Calculated properties

crystal, space group, system, functional, remark, result
BaAg₂InTe₄, "I4̄2m, tetragonal", -, r²SCAN+rVV10, -, L* (CIELAB colour) 63; a* 0.00; CIE b* -3; CIELAB chroma C* 3
IrPt2Sb6, P-31m, -, r2SCAN, -, Drude plasma energy ħΩ_p 3.06 eV; √⟨v_F²⟩ 5.06 ×10⁵ m/s; ρ·λ 28.1 ×10⁻¹⁶ Ω m²; plasma frequency along the direction where it is lowest 2.70 eV; largest intraband plasma frequency 3.68 eV; resistivity–mean free path product along the best axis 19.9 ×10⁻¹⁶ Ω m²
AgCuCdSiS4, I-4, -, r2SCAN, signs depend on the cell's orientation, linear electrooptic coefficient r41 (ionic term) -1.08 pm/V; linear electrooptic coefficient r63 (ionic term) -0.89 pm/V; linear electrooptic coefficient r13 (ionic term) -0.01 pm/V; linear electrooptic coefficient r51 (ionic term) 0.22 pm/V
LiPd₇, "Fm3̄m, cubic", -, r2SCAN, -, calculated bandgap energy 0.0 eV
ZrNiSb, P-6m2, -, r2SCAN, -, average Bader charge of Zr 1.56 e; average Bader charge of Ni -0.75 e; average Bader charge of Sb -0.82 e
Mg₄Ti₃N₄, "P3̄m1, trigonal", -, r2SCAN, -, ρ_calc 3.52 g cm⁻³; energy relative to competing phases 55 meV per atom; cohesive energy 4.87 eV atom⁻¹; N(EF) 0.35 per eV per atom
YbFeTeO₆, "P3̄1c, trigonal", -, r²SCAN+U, -, calculated smallest valence-to-conduction band separation at the same k-point 0.48 eV; bandgap calculated with spin–orbit coupling (SOC) 0.43 eV
YZrIn₂, "Fm3̄m, cubic", -, rev-vdW-DF2, without LO-TO splitting, highest Γ-point phonon frequency 157 1/cm
In3Ga5As8, R3m, -, PET-OMAD-S (machine-learned potential), -, ΔHf -0.2 eV atom⁻¹
ZnO, -, Cᵢ, "r²SCAN, against HSE06's band edges", -, "trap depth of the deepest defect level, relative to the nearest band edge 1.24 eV"
Na₃ErSb₂Te₆, "C2/m, monoclinic", -, r²SCAN+rVV10, -, me* 0.42 m0
BaSb₂O₆, "P3̄1m, trigonal", Si_Sb, r²SCAN with HSE06 band edges, further charges may be stable, "ZPL position for electron capture by a center of charge 0 2.56 eV; reorganisation energy λ for electron capture by a centre of charge 0 1.65 eV; average phonon energy ⟨ħω⟩ for electron trapping at a defect of charge 0 71 meV; Huang–Rhys factor S (lower bound, electron capture, q = 0) 23.2; classical energy barrier to non-radiative electron capture by the defect in charge state 0 0.12 eV; emission peak energy for radiative electron capture in charge state 0 0.90 eV"